DFT results

Task: estimate the r2SCAN+rVV10 result for Ge4Se9 in Pca21.
Answer: energy above hull 6 meV/atom, cohesive energy 3.39 eV/atom and density 4.38 g/cm³

Task: estimate the hybrid DFT (HSE06) result for the point defect Pr_{Cd} in MgCdTe2 in P-4m2 (remark: 4f levels left out).
Answer: transition level above valence band (+1/0) 2.34 eV, transition level below conduction band (+1/0) 0.03 eV, transition level above valence band (0/-1) 2.34 eV and transition level below conduction band (0/-1) 0.02 eV

Q: What does r2SCAN+SOC give for holes in In3GaO6 in Cmc21 (remark: The undoped crystal's own electrons and holes change the coefficient by 10 μV/K or more up to 10¹⁸ per cm³ at 900 K, and the second set's often at heavier doping and lower temperature too. Those values hang on the gap, and on giving electrons and holes the same relaxation time. r2SCAN usually makes a gap too narrow. HSE06 gives these bands a gap of 2.24 eV)?
A: The Seebeck coefficient at 300 K (doping 1e+18 per cm³) is 688 μV/K, the Seebeck coefficient at 300 K (doping 1e+19 per cm³) is 489 μV/K, the Seebeck coefficient at 300 K (doping 1e+20 per cm³) is 292 μV/K and the Seebeck coefficient at 300 K (doping 1e+21 per cm³) is 95 μV/K.

Task: estimate the DFT (r2SCAN) result for Zr2MnZn in P4/mmm (remark: metallic, and in good metals electrons carry most of the heat).
Answer: bulk over shear modulus 2.27, longitudinal sound speed 4.67 km/s, transverse sound speed 2.46 km/s, mean sound speed 2.75 km/s, Debye temperature 309 K and minimum lattice thermal conductivity 0.76 W/(m K)

Task: estimate the DFT (r2SCAN) result for LaMg6In6 in Immm.
Answer: plasma frequency 4.45 eV, rms Fermi velocity 7.56 ×10⁵ m/s, resistivity times mean free path 20.0 ×10⁻¹⁶ Ω m², lowest plasma frequency 3.92 eV, highest plasma frequency 4.90 eV and resistivity times mean free path along best axis 17.1 ×10⁻¹⁶ Ω m²

Task: estimate the r2SCAN+rVV10 result for a film of MAX-phase Ti2AlN(0001) on orthorhombic KO(110), fit 2 (remark: this method failed a lab check: work of separation).
Answer: work of separation 1.11 J/m²

Q: What does r2SCAN shifted to the HSE06 gap give for Ba3In2WO9 in Immm?
A: The refractive index at 589 nm (along a) is 2.12, the refractive index at 589 nm (along b) is 2.13 and the refractive index at 589 nm (along c) is 2.12.

Q: What does DFT (r2SCAN) give for HfZr2Ir2In3 in Amm2?
A: The states at Fermi level with spin-orbit coupling is 0.32 per eV per atom.